Calculated properties

RhPdSb4 in P21/c | r2SCAN | energy above the convex hull 63 meV atom⁻¹ | cohesive energy 3.66 eV atom⁻¹ | electronic DOS g(E_F) 0.48 per eV per atom | bare linear specific-heat coefficient γ_b 6.78 mJ/(mol K²) | ρ_calc 8.50 g cm⁻³ | DFT+SOC formation energy -0.372 eV atom⁻¹